Task: estimate the r2SCAN result for Al$_{5}$Ru$_{6}$Nb [Immm].
Answer: G 117 GPa, tensile modulus 299 GPa, negative ratio of transverse to axial strain 0.28, mass density 8.43 g/cm^3, bulk modulus under hydrostatic loading 229 GPa and universal anisotropy index (5G_V/G$_{R}$ + K$_{V}$/K$_{R}$ − 6) 0.02

Task: estimate the r²SCAN+U result for calcium manganite (CaMnO$_{3}$) [P6$_{3}$22].
Answer: ratio of bulk to shear moduli (K/G) 1.97, longitudinal sound velocity v$_{L}$ 7.18 km/s, speed of sound (transverse waves) 3.95 km/s, v$_{m}$ 4.40 km/s, Debye temperature θ$_{D}$ 563 K and κ$_{L}$,min 1.5 W m⁻¹ K⁻¹
When CaMnO3 (Pnma) is measured, the Debye temperature is 490 K (calorimetric, from low-temperature T^3 term, 3 to 10 K).

Q: What does r2SCAN give for Pd$_{5}$CuSe$_{8}$ [F-43m]?
A: The per-atom electron population of the occupied Cu(3d) states is 9.7, the centre of gravity of the occupied Cu 3d states with respect to the Fermi energy is -2.63 eV, the per-atom electron population of the occupied Pd(4d) states is 8.8, the centre of gravity of the occupied Pd 4d states with respect to the Fermi energy is -3.78 eV, the per-atom electron population of the occupied Se(4p) states is 4.4 and the centre of gravity of the occupied Se 4p states with respect to the Fermi energy is -3.79 eV.

Task: estimate the r²SCAN shifted to the HSE06 gap + SOC result for Bi$_{2}$Ca$_{2}$Ba$_{2}$S [I4/mmm].
Answer: RI (long-wavelength limit) 3.23, high-frequency dielectric constant 10.4, n at 589 nm 3.54, long-wavelength birefringence 0.338, birefringence Δn at 589 nm 0.499 and direct absorption edge (α = 1 μm⁻¹) 0.49 eV